At the GGA-PBEsol level, CoSc₃N in #221 shows a lowest zone-center optical phonon frequency (negative if imaginary) of 45.84 cm-1.
According to r²SCAN, NaAsSe₂ in #166 has a formation energy of -0.58 eV atom⁻¹.
At the r²SCAN level, LaCoIr₂Ga₄ in #166 shows a magnetic moment per atom of 0.00 μB/atom.
According to HSE06+SOC, n-type carriers in CaO₂ in #15 has a thermopower at 900 K for a doping level of 1e+18 cm⁻³ of -776 uV/K, a thermopower at 900 K for a doping level of 1e+19 cm⁻³ of -578 uV/K, a thermopower at 900 K for a doping level of 1e+20 cm⁻³ of -380 uV/K and a thermopower at 900 K for a doping level of 1e+21 cm⁻³ of -188 uV/K.